With SevenNet-l3i5 (machine-learned potential), we obtain for arsenopyrite-type IrN2 (uniaxial strain ∥ [010]: -1.2%) a lowest q = 0 optical phonon frequency ν_opt (minus sign if imaginary) of 115.4 cm-1.
With DFT (PBEsol), we obtain for Bi2InO4Br [P4/mmm, no. 123] a lowest q = 0 optical phonon frequency ν_opt (minus sign if imaginary) of 36.53 cm-1.
With r2SCAN+U, we obtain for Ba3FeB3O9 [R-3, no. 148] a barium 5p occupation number per atom of 5.9, an occupied Ba 5p band center relative to the valence band maximum of -10.68 eV, an iron 3d occupation number per atom of 5.6, an occupied Fe 3d band center relative to the valence band maximum of -5.89 eV, a boron 2p occupation number per atom of 1.1 and an occupied B 2p band center relative to the valence band maximum of -4.24 eV.
With r2SCAN and r2SCAN+rVV10, we obtain for CHKN2 [P2_12_12_1, no. 19] a static ε_r of 6.0.
Calculations on Cu2Co2Ti3 [I4/mmm, no. 139] (at 3 GPa) with DFT (PBEsol) (remark: doubtful) yield an electronic density of states near the Fermi level (within about 0.2 eV) of 0.794 states/eV per atom.
Calculations on NiLa3Ge2 [Pnma, no. 62] with r2SCAN meta-GGA yield a mean atomic volume of 26.3 Å³ per atom.
Calculations on PdBr3F [C2/m] with r2SCAN meta-GGA yield an ω_p of 3.67 eV, a root-mean-square Fermi velocity of 7.43 ×10⁵ m/s, a bulk resistivity × electron mean free path of 30.4 ×10⁻¹⁶ Ω m², a minimum plasma energy ħω_p of 1.42 eV, a largest principal value of ω_p of 6.01 eV and a ρλ product along the best axis of 12.6 ×10⁻¹⁶ Ω m².
With r2SCAN meta-GGA, we obtain for In3WN5 [P21] a D_calc of 6.71 g/cm³, an energy above the convex hull of competing phases of 95 meV/atom and a cohesive energy of 4.47 eV/atom.
With r2SCAN meta-GGA, we obtain for NbNiRhZn [I-4m2] a calculated bandgap energy of 0.00 eV.
Calculations on CrNaK2H6 [Fm-3m, no. 225] with r2SCAN meta-GGA yield a maximum integrated spin magnetization within an atomic sphere of 2.18 Bohr magnetons.
With HSE06 hybrid DFT, we obtain for a substitutional oxygen impurity at the sulfur site (O_S) in tetragonal Cu2S an E(0/2-) - E_VBM of 1.60 eV and an E_CBM - E(0/2-) of 0.14 eV.
With r2SCAN meta-GGA, we obtain for Sc2BaS4 [Pnma, no. 62] a mean vibrational wavenumber of the Ba sublattice of 97 cm-1, a mean vibrational wavenumber of the Sc sublattice of 203 cm-1 and a mean vibrational wavenumber of the S sublattice of 227 cm-1.
Calculations on TaW4N5 [P-6m2, no. 187] with MACE-MPA-0 (machine-learned potential) yield a mean atomic volume of 10.1 Å³ per atom.
With r2SCAN+rVV10, we obtain for MnBi2Se4 [C2/m, no. 12] a specific heat at constant volume at 298 K of 0.215 kJ/(kg K).
With strained cells' stresses (r2SCAN+rVV10), we obtain for Cs2KSb [P63/mmc] (temperature: 300, bands: hse06, carriers: holes, doping: 19) a longitudinal elastic constant c_l (input to AMSET) of 21 GPa.
With DFT (PBEsol), we obtain for AgPdSc2 [P4/mmm, no. 123] a bulk resistivity at room temperature of 18.3 μΩ cm.